LuPdGa in P-62m; r2SCAN meta-GGA; rigidity modulus: 30 GPa; elastic modulus: 81 GPa
aluminum vanadate in No. 2; r2SCAN meta-GGA; rigidity modulus: 60.4 GPa; elastic modulus: 155 GPa; transverse contraction ratio: 0.29; density: 3.33 g cm⁻³; bulk modulus (K): 120 GPa; Ranganathan–Ostoja-Starzewski anisotropy index: 0.22
HfTi2Ga in Cmcm; r2SCAN meta-GGA; rigidity modulus: 52.8 GPa; elastic modulus: 138 GPa; transverse contraction ratio: 0.31; density: 7.93 g cm⁻³; bulk modulus (K): 119 GPa; Ranganathan–Ostoja-Starzewski anisotropy index: 3.9
Nb2GaN in P63/mmc; r2SCAN meta-GGA; rigidity modulus: 110 GPa; elastic modulus: 282 GPa; transverse contraction ratio: 0.28; density: 8.10 g cm⁻³; bulk modulus (K): 212 GPa; Ranganathan–Ostoja-Starzewski anisotropy index: 0.36
Au2 Ta1 in No. 139; r2SCAN meta-GGA; rigidity modulus: 54.9 GPa; elastic modulus: 150 GPa; transverse contraction ratio: 0.36; density: 18.3 g cm⁻³; bulk modulus (K): 182 GPa; Ranganathan–Ostoja-Starzewski anisotropy index: 0.40
Au2 Cu2 Pd2 Pt1 in No. 12; r2SCAN meta-GGA; rigidity modulus: 44.9 GPa; elastic modulus: 124 GPa; transverse contraction ratio: 0.38; density: 14.8 g cm⁻³; bulk modulus (K): 177 GPa; Ranganathan–Ostoja-Starzewski anisotropy index: 1.3
C1 Er3 Se2 in No. 71; r2SCAN meta-GGA; rigidity modulus: 68 GPa; elastic modulus: 165 GPa
orthorhombic perovskite sodium nickel fluoride; r2SCAN+U; rigidity modulus: 39.7 GPa; elastic modulus: 103 GPa; transverse contraction ratio: 0.29; density: 4.08 g cm⁻³; bulk modulus (K): 82.0 GPa; Ranganathan–Ostoja-Starzewski anisotropy index: 0.25
Ca7 Mg1 in No. 139; r2SCAN meta-GGA; rigidity modulus: 9.8 GPa; elastic modulus: 25.1 GPa; transverse contraction ratio: 0.28; density: 1.59 g cm⁻³; bulk modulus (K): 19.0 GPa; Ranganathan–Ostoja-Starzewski anisotropy index: 3.8
Ga1 Ge3 La4 in No. 25; r2SCAN meta-GGA; rigidity modulus: 40.5 GPa; elastic modulus: 100 GPa; transverse contraction ratio: 0.24; density: 6.41 g cm⁻³; bulk modulus (K): 63.9 GPa; Ranganathan–Ostoja-Starzewski anisotropy index: 0.51
nickel phosphate in No. 14; r2SCAN+U; rigidity modulus: 43 GPa; elastic modulus: 112 GPa
O7 Sc5 in No. 2; r2SCAN meta-GGA; rigidity modulus: 81 GPa; elastic modulus: 204 GPa